Calculated properties

LaOs2 (P63/mmc) by revPBE → conventional cell volume (Z = 4) 235.2 Å³
SrLaMnNbO6 (#7) by r2SCAN meta-GGA → conventional cell volume (Z = 2) 263.4 Å³
IrS2 (#62) by r2SCAN meta-GGA → conventional cell volume 209.8 Å³, number of atoms in the cell 12
HoPt2Ge (P63/mmc) by DFT (PBE) → conventional cell volume (Z = 2) 150.5 Å³, volume per atom 18.81 Å³
Na2ThAs2 (#164) by TPSS → conventional cell volume (5 atoms) 133.5 Å³
γ-Cu3Sn (Fm-3m) by r2SCAN+SOC → conventional cell volume 224.9 Å³, number of formula units Z 4, volume per atom 14.06 Å³
B2AsP (P-4m2) by optB88-vdW → conventional cell volume 51.24 Å³, number of formula units Z 1
K2U2O7 (#14) by r2SCAN meta-GGA → conventional cell volume (22 atoms) 368.7 Å³
BiCu3SnS4 (#8) by r2SCAN+rVV10 → conventional cell volume (144 atoms) 2991 Å³
RbLi2SnF8 (P-1) by r2SCAN meta-GGA → conventional cell volume 175.2 Å³, number of atoms in the cell 12
Ni2Li (#164) by DFT (PBEsol) → conventional cell volume 32.37 Å³, number of formula units Z 1
Ti6N2H (#162) by r2SCAN meta-GGA → conventional cell volume 110.2 Å³, number of atoms in the cell 9